Compound & Space group & Theory & Remark & Result \\
\hline
Ta2SiO7 & C2, no. 5 & r2SCAN+rVV10 & - & cell volume (Z = 2) 239.4 Å³; volume per atom 11.97 Å³ \\
Ga2Se3 & Cmc2_1, no. 36 & r2SCAN+D3(BJ)-ATM & - & cell volume (Z = 4) 468.4 Å³ \\
CsCl-type CsBr & - & DFT (PBEsol) & - & unit cell volume (Z = 1) 76.59 Å³; volume per atom 38.29 Å³ \\
Si8C3F22 & C2, no. 5 & rev-vdW-DF2 & - & volume of the unit cell (Z = 2) 1027 Å³ \\
MoOCl2 & C2/m, no. 12 & r2SCAN+D3 & - & volume of the unit cell (16 atoms) 305.0 Å³ \\
SrCaNi3 & P-3m1, no. 164 & r2SCAN+rVV10 & - & unit-cell volume 232.5 Å³; number of atoms in the cell 10; volume per atom 23.25 Å³ \\
TiFe4In & F-43m, no. 216 & r2SCAN+rVV10 & doubtful & unit cell volume 326.6 Å³; number of formula units Z 4 \\
Ta2ZrN3 & P-62c & LAK & - & unit-cell volume 147.8 Å³; number of atoms in the cell 12 \\
Rb2AsF5 & Cmcm, no. 63 & r2SCAN meta-GGA & - & cell volume V (32 atoms) 562.2 Å³ \\
Rb2KInBr4 & P2/m, no. 10 & DFT (PBEsol) & - & volume of the conventional unit cell (Z = 1) 299.0 Å³ \\
Zn2GeTe4 & I-42m & PET-OMAD-S (machine-learned potential) & - & conventional cell volume (14 atoms) 415.2 Å³ \\
LiAuThTe3 & Cmcm & r2SCAN+rVV10 & - & unit-cell volume (24 atoms) 721.2 Å³ \\
CeCuGa3 & I4mm, no. 107 & r2SCAN meta-GGA & - & unit-cell volume (Z = 2) 186.1 Å³ \\
GaSb & Fm-3m, no. 225 & WC & - & unit cell volume 185.5 Å³; number of atoms in the cell 8 \\
Ba5PtSe4 & I4/mmm & r2SCAN+rVV10 & - & unit cell volume (20 atoms) 705.6 Å³; volume per atom 35.28 Å³ \\
zinc blende ZnTe & - & PBEsol+D3(BJ) & - & cell volume 221.8 Å³; number of atoms in the cell 8; volume per atom 27.72 Å³ \\
Cs3Mg2F7 & I4/mmm, no. 139 & HSE06 hybrid DFT & - & unit-cell volume 414.0 Å³; number of formula units Z 2; volume per atom 17.25 Å³ \\
zinc-blende GaAs & F-43m & PET-OMat (a learned potential that was trained on PBE), at its own relaxed structure and not DFT's & - & unit-cell volume (8 atoms) 190.6 Å³ \\
ε-InSe & P-6m2, no. 187 & MACE-MPA-0+D3(BJ) (machine-learned potential) & - & unit cell volume 241.5 Å³; number of formula units Z 4; volume per atom 30.19 Å³ \\
Be2(HPO3)(H2PO2)2 & Cm, no. 8 & DFT (PBE) & - & unit cell volume 721.8 Å³; number of atoms in the cell 34 \\
delta-TiN & - & r2SCAN meta-GGA & - & conventional cell volume 75.82 Å³; number of formula units Z 4; volume per atom 9.477 Å³ \\
GeAs2Te4 & R-3m & r2SCAN+rVV10 & - & unit-cell volume (hexagonal axes, Z = 3) 583.4 Å³ \\
WBO3 & R-3c, no. 167 & r2SCAN meta-GGA & - & conventional cell volume (hexagonal axes) 300.9 Å³; number of atoms in the cell 30; volume per atom 10.03 Å³ \\
IrSe2 & C2/m & PET-OMat-S (machine-learned potential) & - & unit cell volume 360.2 Å³; number of atoms in the cell 18; volume per atom 20.01 Å³ \\
SiC & Cm, no. 8 & MACE-MPA-0 (machine-learned potential) & - & cell volume V (12 atoms) 129.8 Å³ \\
RbLiFe2O4 & Pma2, no. 28 & r2SCAN+U & - & volume of the conventional unit cell (16 atoms) 241.6 Å³; volume per atom 15.10 Å³ \\
NbPt2Se4STe & Cm, no. 8 & DFT (PBEsol) & - & conventional cell volume 382.0 Å³; number of formula units Z 2 \\
Cd4Zn2Se3STe2 & C2 & HSE06 hybrid DFT & - & cell volume 679.5 Å³; number of formula units Z 2 \\
PdS2 & Pbca & PET-OMAD-S (machine-learned potential) & - & cell volume V 223.4 Å³; number of formula units Z 4 \\
Ca2Mg5Si8O22(OH)2 & C2/m, no. 12 & HSE06 hybrid DFT & - & volume of the conventional unit cell 916.8 Å³; number of formula units Z 2 \\
wolframite-type ScNbO4 & - & SevenNet-l3i5 (machine-learned potential) & - & volume of the unit cell (12 atoms) 145.1 Å³ \\
Sc2Fe3Si3 & P2_1/m, no. 11 & r2SCAN meta-GGA & - & volume of the conventional unit cell 235.4 Å³; number of formula units Z 2 \\